SevenNet-l3i5 (machine-learned potential) gives V8Pt (I4/mmm) a single-crystal elastic constant C11 of 223.6 GPa, a single-crystal elastic constant C12 of 157.6 GPa, a single-crystal elastic constant C13 of 153.1 GPa, a single-crystal elastic constant C33 of 220.7 GPa and a single-crystal elastic constant C44 of 41.81 GPa. r²SCAN predicts that the (10-11) surface of WRe2Os2C2 (P63/mmc) has a work function of 5.20 eV. r²SCAN predicts that KAl<sub>6</sub> (Pm-3m, #221) has a ΔE<sub>f</sub> of 0.29 eV/atom. r²SCAN gives BeAl<sub>2</sub>SnN<sub>4</sub>(010) surface (Pmn2<sub>1</sub>, #31) a surface ionization energy of 5.12 eV. r2SCAN with HSE06 band edges predicts that fluorine in an interstitial position in zinc-blende Ge<sub>0.5</sub>Si<sub>0.5</sub> (Δμ at the growth limit of lowest defect ΔH<sub>f</sub>) has a formation energy with the Fermi level at midgap of 2.21 eV. r2SCAN+rVV10 gives Ba<sub>2</sub>ZnSbAs (P2<sub>1</sub>/m, #11) a bulk modulus divided by modulus of rigidity of 1.92, a longitudinal sound velocity v<sub>L</sub> of 3.23 km/s, a transverse acoustic velocity of 1.79 km/s, a Debye velocity of 2.00 km/s, a T<sub>D</sub> of 182 K and a minimum lattice thermal conductivity κ<sub>min</sub> of 0.36 W/mK. r²SCAN gives CePtIn (P-62m) an In 5s electron count per atom (filled states) of 1.1, a normalized first moment of the occupied In 5s projected density of states about E<sub>F</sub> of -5.66 eV, an In 5p electron count per atom (filled states) of 2.0 and a normalized first moment of the occupied In 5p projected density of states about E<sub>F</sub> of -2.49 eV. r2SCAN+rVV10 predicts that CsRb4I5 (R-3m) has a first-order pressure coefficient of the electronic gap of 192 meV/GPa, a calculated hydrostatic deformation potential of the gap (dE_g/dlnV) of -2.36 eV, a calculated hydrostatic deformation potential of the lowest direct gap (dE/d ln V) of -2.36 eV and a K of 12.3 GPa. r2SCAN+U predicts that Ni<sub>2</sub>Fe<sub>3</sub>Nb(PO<sub>4</sub>)<sub>6</sub> (R3, #146) has an electron effective mass in the ab plane of 33 m₀ and an electron mass parallel to the c-axis of 16 m₀. r2SCAN+rVV10 gives Y<sub>6</sub>SiAs<sub>2</sub>Te<sub>3</sub> (C2/m, #12) a G of 46.9 GPa, a Young modulus of 116 GPa, a ν of 0.23, a D<sub>calc</sub> of 5.65 g/cm^3, a K of 72.6 GPa and a universal anisotropy index (5G_V/G<sub>R</sub> + K<sub>V</sub>/K<sub>R</sub> − 6) of 0.83. GGA-PBEsol predicts that PdIn (P6/mmm, #191) has an atomic volume of 19.9 Å3/atom. r2SCAN+U predicts that NaFeF3 (Cmcm) has a net magnetization of 0.00 μB per atom. r²SCAN gives YZr<sub>2</sub>Co<sub>2</sub> (I4/mmm, #139) a DOS at E<sub>F</sub> of 0.55 per eV per atom. r2SCAN+D3(BJ) gives CdI2-type nickel dioxide (remark: without LO-TO splitting) a highest Γ-point phonon frequency of 679 cm⁻¹. r²SCAN predicts that Mn<sub>3</sub>Ga (Fm-3m, #225) (remark: not the ground state) has an atomic volume of 14.6 Å3/atom. HSEsol, of the electrons alone, at long wavelengths predicts that ordered In<sub>0.25</sub>Al<sub>0.75</sub>Te (P6<sub>3</sub>mc, #186) has a double refraction of 0.351 and a n of 2.690. r²SCAN gives MnCoAl2 (P4/mmm) a mean Mn Bader volume of 15.8 Å³, a mean Co Bader volume of 19.0 Å³ and a mean Al Bader volume of 7.4 Å³. HSE predicts that K<sub>3</sub>IO<sub>5</sub> (P4/nmm, #129) has a calculated minimum direct band gap of 3.26 eV, a bandgap calculated with spin–orbit coupling (SOC) of 3.26 eV and a calculated smallest same-k valence-to-conduction gap with SOC of 3.26 eV. HSE06 + spin-orbit coupling gives p-type transport in ordered BaZr<sub>0.75</sub>Ti<sub>0.25</sub>O<sub>3</sub> (P4/mmm, #123) a highest power factor normalised by the relaxation time at 300 K of 22 ×10¹⁰ W/(m K² s), a highest power factor normalised by the relaxation time at 600 K of 40 ×10¹⁰ W/(m K² s) and a highest power factor normalised by the relaxation time at 900 K of 55 ×10¹⁰ W/(m K² s). MACE-MPA-0+D3(BJ) (machine-learned potential) gives an atomically thin sheet of ordered Hf<sub>0.5</sub>Zr<sub>0.5</sub>STe (P2/m, #10) (3 layers thick) a cleavage energy E<sub>cl</sub> of 0.37 J m-2. r²SCAN gives ordered Cd<sub>0.5</sub>Zn<sub>0.5</sub>O (Pna2<sub>1</sub>, #33) a C44 of 27.7 GPa, a C55 of 25.0 GPa and a C66 of 27.5 GPa. r²SCAN gives BiRhS (P2<sub>1</sub>3, #198) a maximum polar-mode LO frequency ω<sub>LO</sub> of 312 cm⁻¹. r2SCAN+rVV10 gives Ba<sub>2</sub>SrPbS<sub>4</sub> (Imma, #74) a convex hull distance ΔE<sub>hull</sub> of 18 meV/atom, a cohesion energy of 4.73 eV/atom, a D<sub>calc</sub> of 4.89 g/cm^3 and a spin-orbit-corrected formation energy per atom of -1.969 eV/atom. r²SCAN predicts that Sc<sub>5</sub>TiIr<sub>6</sub> (Immm, #71) has an abs. cross section per particle volume (small sphere in water, 400–700 nm) of 17 μm²/μm³ and an abs. cross section per particle volume (small sphere in water, 700–1350 nm) of 5.1 μm²/μm³. r²SCAN predicts that Tm(SeO<sub>3</sub>)Cl (Pnma, #62) (600 K) has a median mean free path Λ of thermal energy carriers of 8.0 nm, a median speed of heat-carrying phonons of 2.2 km/s and a median relaxation time of heat-carrying phonons of 3.0 ps. r2SCAN+rVV10 predicts that Y<sub>4</sub>Rh<sub>3</sub>Bi<sub>8</sub> (P-4m2, #115) has a net magnetization of 0.05 μB per atom. r2SCAN+rVV10 predicts that CaPO<sub>3</sub>F·2H<sub>2</sub>O (P-1, #2) has a max. phonon frequency of 3703 cm⁻¹, a highest zone-center longitudinal optical phonon frequency of 3703 cm⁻¹, a mean vibrational frequency of 852 cm⁻¹, a Debye temp. (from avg. phonon frequency) of 1634 K, a largest frequency gap in the phonon band structure of 1542 cm⁻¹ and an energy of zero-point lattice vibrations of 158.4 meV/atom. r2SCAN+rVV10 with HSE06 band edges predicts that orthorhombic praseodymium scandate (001) on a cubic magnesium stannide (110) substrate (remark: 4f levels left out) has a valence band offset ΔE<sub>v</sub> (positive if lower in Mg<sub>2</sub>Sn) of -4.36 eV and a conduction band offset ΔE<sub>c</sub> (positive if lower in Mg<sub>2</sub>Sn) of 1.66 eV. HSE predicts that Mg<sub>2</sub>CdSe<sub>3</sub>(33-1) surface (Cc, #9) (outermost layer Mg<sub>2</sub>CdSe<sub>3</sub>, subsurface Mg<sub>2</sub>CdSe<sub>3</sub>, from the bulk band edges) has a surface ionization energy of 6.70 eV. r2SCAN+U gives PbFeZr(PO<sub>4</sub>)<sub>3</sub> (R3c, #161) a zz component of the Pb electric-field-gradient tensor in its principal axis system of -36.7 ×10²¹ V/m², an asymmetry parameter η of the Pb EFG tensor of 0.00, a zz component of the Fe electric-field-gradient tensor in its principal axis system of 0.83 ×10²¹ V/m², an asymmetry parameter η of the Fe EFG tensor of 0.00, a zz component of the Zr electric-field-gradient tensor in its principal axis system of -0.27 ×10²¹ V/m² and an asymmetry parameter η of the Zr EFG tensor of 0.00. SevenNet-l3i5 (machine-learned potential) gives ordered CdSnS<sub>1.5</sub>Se<sub>0.5</sub> (Cm, #8) a ΔE<sub>f</sub> of -0.45 eV/atom. r²SCAN predicts that Hf<sub>5</sub>Ge<sub>3</sub> (P6<sub>3</sub>/mcm, #193) has a D<sub>calc</sub> of 12.20 g/cm^3, an energy relative to competing phases of 7 meV/atom, a cohesion energy of 6.22 eV/atom and a N(E<sub>F</sub>) of 0.37 per eV per atom.